First-principles data

Task: estimate the r2SCAN meta-GGA result for YMg4Zn (Pmma, #51).
Answer: mean Bader basin volume (Y) 22.2 Å³, mean Bader basin volume (Mg) 15.5 Å³ and mean Bader basin volume (Zn) 48.5 Å³

Task: estimate the r2SCAN meta-GGA result for NaBaYWO6 (F-43m, #216).
Answer: mean Bader basin volume (Na) 10.0 Å³, mean Bader basin volume (Ba) 22.5 Å³, mean Bader basin volume (Y) 11.9 Å³, mean Bader basin volume (W) 8.5 Å³ and mean Bader basin volume (O) 15.0 Å³

Task: estimate the r²SCAN+rVV10 result for Cs2PtAs (Amm2, #38).
Answer: mean Bader basin volume (Cs) 37.4 Å³, mean Bader basin volume (Pt) 31.1 Å³ and mean Bader basin volume (As) 34.6 Å³

Task: estimate the r2SCAN meta-GGA result for CuSc5Se4 (I4/m, #87).
Answer: mean Bader basin volume (Cu) 27.7 Å³, mean Bader basin volume (Sc) 11.6 Å³ and mean Bader basin volume (Se) 29.0 Å³

Task: estimate the r2SCAN meta-GGA result for ZrMnRu2 (P4/mmm, #123).
Answer: mean Bader basin volume (Zr) 12.1 Å³, mean Bader basin volume (Mn) 11.6 Å³ and mean Bader basin volume (Ru) 19.1 Å³

Q: What does r2SCAN meta-GGA give for Y2RhZn (P21/m, #11)?
A: The mean Bader basin volume (Y) is 17.1 Å³, the mean Bader basin volume (Rh) is 30.6 Å³ and the mean Bader basin volume (Zn) is 24.1 Å³.

Q: What does r2SCAN meta-GGA give for Sc5Mn2C7 (Cmmm, #65)?
A: The mean Bader basin volume (Sc) is 10.0 Å³, the mean Bader basin volume (Mn) is 11.8 Å³ and the mean Bader basin volume (C) is 13.1 Å³.

Task: estimate the r²SCAN+U result for InAlCrF6 (C2, #5).
Answer: mean Bader basin volume (In) 31.5 Å³, mean Bader basin volume (Al) 3.0 Å³, mean Bader basin volume (Cr) 11.4 Å³ and mean Bader basin volume (F) 15.6 Å³